DFT results

LuAG garnet | DFT-HSE06 | calculated smallest direct band-gap energy Eg,dir: 6.65 eV | calculated band gap including spin-orbit coupling: 6.62 eV | ρ_calc: 6.70 g/cm³ | formation energy ΔEcp relative to the most competing phases: -27 meV atom⁻¹; vs experiment: optical gap = 7.5 eV (garnet, Ce3+-activated phosphor host), band gap = 7.0 eV (garnet), density = 6.73 g/cm³ (garnet, theoretical density from lattice constant)
monoclinic TlBS3 in P21/c | DFT-HSE06 | calculated smallest direct band-gap energy Eg,dir: 2.80 eV | calculated band gap including spin-orbit coupling: 2.46 eV | calculated spin-orbit-corrected direct band-gap energy: 2.68 eV
Ba5Y8Ni4O21 in I4/m | DFT-HSE06 | calculated smallest direct band-gap energy Eg,dir: 3.44 eV
rhombohedral calcium europium iodide Ca3EuI8 in R-3m | DFT-HSE06 | calculated smallest direct band-gap energy Eg,dir: 3.24 eV | calculated band gap including spin-orbit coupling: 2.93 eV
monoclinic silver rhodium fluoride Ag3RhF6 in P21/c | DFT-HSE06 | calculated smallest direct band-gap energy Eg,dir: 3.02 eV | calculated band gap including spin-orbit coupling: 2.98 eV
orthorhombic Rb3AsTeS3 in Pnma | DFT-HSE06 | calculated smallest direct band-gap energy Eg,dir: 2.72 eV | ρ_calc: 3.15 g/cm³ | formation energy ΔEcp relative to the most competing phases: 16 meV atom⁻¹
monoclinic ZnFe3(P2O7)2 in P21/c | DFT-HSE06 | calculated smallest direct band-gap energy Eg,dir: 3.22 eV
cubic Ba2CoTeO6 in Fm-3m | DFT-HSE06 | calculated smallest direct band-gap energy Eg,dir: 3.02 eV | calculated band gap including spin-orbit coupling: 2.92 eV
orthorhombic silicon diselenide | r²SCANh | calculated smallest direct band-gap energy Eg,dir: 3.10 eV
monoclinic cesium thallium manganese chloride Cs2Tl2MnCl6 in C2/m | DFT-HSE06 | calculated smallest direct band-gap energy Eg,dir: 4.16 eV | calculated band gap including spin-orbit coupling: 3.94 eV
orthorhombic Sc2TeSe2 in Immm | DFT-HSE06 | calculated smallest direct band-gap energy Eg,dir: 2.11 eV | ρ_calc: 4.62 g/cm³ | formation energy ΔEcp relative to the most competing phases: 34 meV atom⁻¹
orthorhombic silver chromium titanium selenide AgCrTiSe4 in Ima2 | DFT-HSE06 | calculated smallest direct band-gap energy Eg,dir: 0.57 eV
monoclinic silver zinc fluoride Ag3Zn2F8 in C2/m | DFT-HSE06 | calculated smallest direct band-gap energy Eg,dir: 0.77 eV
tetragonal mercury zinc selenide Hg3ZnSe4 in I-42m | DFT-HSE06 | calculated smallest direct band-gap energy Eg,dir: 0.39 eV | calculated band gap including spin-orbit coupling: 0.27 eV | calculated spin-orbit-corrected direct band-gap energy: 0.27 eV
rhombohedral neodymium zirconium titanium oxide Nd4Zr3TiO14 in R-3m | DFT-HSE06 (remark: 4f levels left out) | calculated smallest direct band-gap energy Eg,dir: 4.90 eV
NaAgMoBr6 in P-31c | r²SCAN+U+rVV10 | calculated smallest direct band-gap energy Eg,dir: 0.17 eV
K2ZrO3 in Pnma | DFT-HSE06 | calculated smallest direct band-gap energy Eg,dir: 5.29 eV | calculated band gap including spin-orbit coupling: 5.28 eV
tetragonal sodium terbium selenide NaTbSe2 in I41/amd | DFT-HSE06 (remark: 4f levels left out) | calculated smallest direct band-gap energy Eg,dir: 2.42 eV
orthorhombic AuSbSe in Pca21 | r²SCAN+rVV10 | calculated smallest direct band-gap energy Eg,dir: 0.67 eV | calculated band gap including spin-orbit coupling: 0.37 eV
hexagonal WMo2Se2S4 in P-6m2 | DFT-HSE06 | calculated smallest direct band-gap energy Eg,dir: 1.01 eV | calculated band gap including spin-orbit coupling: 0.72 eV | calculated spin-orbit-corrected direct band-gap energy: 0.72 eV
NaYbScS3 in C2/m | DFT-HSE06 | calculated smallest direct band-gap energy Eg,dir: 1.40 eV | ρ_calc: 4.46 g/cm³ | formation energy ΔEcp relative to the most competing phases: 36 meV atom⁻¹
tetragonal silver zinc aluminum selenide AgZn2AlSe4 in I-4 | r²SCAN+rVV10 | calculated smallest direct band-gap energy Eg,dir: 1.56 eV
rhombohedral sodium calcium osmium oxide Na3Ca3OsO8 in R-3m | DFT-HSE06 | calculated smallest direct band-gap energy Eg,dir: 1.28 eV
monoclinic RbAg2Br2Cl in P21/m | DFT-HSE06 | calculated smallest direct band-gap energy Eg,dir: 3.04 eV | calculated band gap including spin-orbit coupling: 2.94 eV